{"formula": "Ag2PTeSe4", "sg": "P1, No. 1", "xc": "r2SCAN+rVV10", "energy above the convex hull [meV per atom]": 108, "E_coh per atom [eV/atom]": 2.92, "density of states at the Fermi level [per eV per atom]": 0.11, "γ_bare [mJ/(mol K²)]": 2.08, "ρ [g cm⁻³]": 5.77, "energy of formation including the spin-orbit interaction [eV/atom]": -0.015}
{"formula": "nickel ruthenium antimonide (NiRu3Sb12)", "sg": "R-3, No. 148", "xc": "r2SCAN+rVV10", "energy above the convex hull [meV per atom]": 37, "E_coh per atom [eV/atom]": 3.84, "density of states at the Fermi level [per eV per atom]": 0.64, "γ_bare [mJ/(mol K²)]": 24.2, "ρ [g cm⁻³]": 7.68, "energy of formation including the spin-orbit interaction [eV/atom]": -0.178}
{"formula": "lanthanum palladium silicide (La3PdSi2)", "sg": "Pnma, No. 62", "xc": "DFT (r2SCAN)", "energy above the convex hull [meV per atom]": 1, "E_coh per atom [eV/atom]": 5.04, "density of states at the Fermi level [per eV per atom]": 0.45, "γ_bare [mJ/(mol K²)]": 6.42, "ρ [g cm⁻³]": 5.94}
{"formula": "intermetallic Ti4Mo3Cu", "sg": "Pmmm, No. 47", "xc": "DFT (r2SCAN)", "energy above the convex hull [meV per atom]": 58, "E_coh per atom [eV/atom]": 5.01, "density of states at the Fermi level [per eV per atom]": 0.99, "γ_bare [mJ/(mol K²)]": 18.64, "ρ [g cm⁻³]": 7.34}
{"formula": "intermetallic Ti2WCu", "sg": "Fm-3m, No. 225", "xc": "DFT (r2SCAN)", "energy above the convex hull [meV per atom]": 102, "E_coh per atom [eV/atom]": 5.32, "density of states at the Fermi level [per eV per atom]": 0.72, "γ_bare [mJ/(mol K²)]": 6.84, "ρ [g cm⁻³]": 9.52, "energy of formation including the spin-orbit interaction [eV/atom]": 0.007}
{"formula": "palladium tin telluride (Pd15Sn4Te)", "sg": "P4/mmm, No. 123", "xc": "DFT (r2SCAN)", "energy above the convex hull [meV per atom]": 23, "E_coh per atom [eV/atom]": 4.27, "density of states at the Fermi level [per eV per atom]": 0.25, "γ_bare [mJ/(mol K²)]": 12.0, "ρ [g cm⁻³]": 11.29, "energy of formation including the spin-orbit interaction [eV/atom]": -0.426}
{"formula": "intermetallic NbCrFe", "sg": "Imma, No. 74", "xc": "DFT (r2SCAN)", "energy above the convex hull [meV per atom]": 108, "E_coh per atom [eV/atom]": 4.77, "density of states at the Fermi level [per eV per atom]": 0.89, "γ_bare [mJ/(mol K²)]": 6.30, "ρ [g cm⁻³]": 8.12}
{"formula": "ScTa2(P2O7)3", "sg": "P2_1/c, No. 14", "xc": "DFT (r2SCAN)", "energy above the convex hull [meV per atom]": 15, "E_coh per atom [eV/atom]": 5.99, "density of states at the Fermi level [per eV per atom]": 0.13, "γ_bare [mJ/(mol K²)]": 9.3, "ρ [g cm⁻³]": 3.74, "energy of formation including the spin-orbit interaction [eV/atom]": -2.659}
{"formula": "nickel germanide (Ni3Ge)", "sg": "Pmmn, No. 59", "xc": "DFT (r2SCAN)", "energy above the convex hull [meV per atom]": 38, "E_coh per atom [eV/atom]": 4.67, "density of states at the Fermi level [per eV per atom]": 0.57, "γ_bare [mJ/(mol K²)]": 5.32, "ρ [g cm⁻³]": 9.37}
{"formula": "intermetallic HfVPd6", "sg": "P4/mmm, No. 123", "xc": "DFT (r2SCAN)", "energy above the convex hull [meV per atom]": 3, "E_coh per atom [eV/atom]": 5.03, "density of states at the Fermi level [per eV per atom]": 0.29, "γ_bare [mJ/(mol K²)]": 5.44, "ρ [g cm⁻³]": 11.83, "energy of formation including the spin-orbit interaction [eV/atom]": -0.575}
{"formula": "intermetallic MnPd14Sn", "sg": "P4/mmm, No. 123", "xc": "DFT (r2SCAN)", "energy above the convex hull [meV per atom]": 11, "E_coh per atom [eV/atom]": 4.22, "density of states at the Fermi level [per eV per atom]": 1.00, "γ_bare [mJ/(mol K²)]": 37.8, "ρ [g cm⁻³]": 11.38, "energy of formation including the spin-orbit interaction [eV/atom]": -0.223}
{"formula": "YPd2B2C", "sg": "I4/mmm, No. 139", "xc": "DFT (r2SCAN)", "energy above the convex hull [meV per atom]": 64, "E_coh per atom [eV/atom]": 5.94, "density of states at the Fermi level [per eV per atom]": 0.47, "γ_bare [mJ/(mol K²)]": 6.66, "ρ [g cm⁻³]": 7.33}
{"formula": "niobium tin germanide (Nb5Sn2Ge)", "sg": "I4/mcm, No. 140", "xc": "DFT (r2SCAN)", "energy above the convex hull [meV per atom]": 0.0, "E_coh per atom [eV/atom]": 5.64, "density of states at the Fermi level [per eV per atom]": 0.55, "γ_bare [mJ/(mol K²)]": 10.32, "ρ [g cm⁻³]": 8.77, "energy of formation including the spin-orbit interaction [eV/atom]": -0.326}
{"formula": "copper indium sulfide (Cu5In2S7)", "sg": "C2, No. 5", "xc": "DFT (r2SCAN)", "energy above the convex hull [meV per atom]": 2, "E_coh per atom [eV/atom]": 3.71, "density of states at the Fermi level [per eV per atom]": 0.58, "γ_bare [mJ/(mol K²)]": 19.3, "ρ [g cm⁻³]": 4.71}
{"formula": "BaFeRuAs2", "sg": "I-4m2", "xc": "DFT (r2SCAN)", "energy above the convex hull [meV per atom]": 58, "E_coh per atom [eV/atom]": 4.44, "density of states at the Fermi level [per eV per atom]": 0.21, "γ_bare [mJ/(mol K²)]": 2.50, "ρ [g cm⁻³]": 6.97}
{"formula": "intermetallic Mg5GaAl2", "sg": "Cmcm, No. 63", "xc": "DFT (r2SCAN)", "energy above the convex hull [meV per atom]": 91, "E_coh per atom [eV/atom]": 2.30, "density of states at the Fermi level [per eV per atom]": 0.41, "γ_bare [mJ/(mol K²)]": 7.84, "ρ [g cm⁻³]": 2.55}